DFT results

NbMnPt2 in P4/mmm; r2SCAN meta-GGA; Nb-site μ_spin magnitude (incl. SOC) 0.94 μB; Mn-site μ_spin magnitude (incl. SOC) 3.32 μB; total spin magnetic moment with spin-orbit coupling 1.98 μB per formula unit
Pb2CuPuO8 in C2/m, No. 12; r2SCAN meta-GGA; Cu-site μ_spin magnitude (incl. SOC) 0.56 μB; Pu-site μ_spin magnitude (incl. SOC) 1.60 μB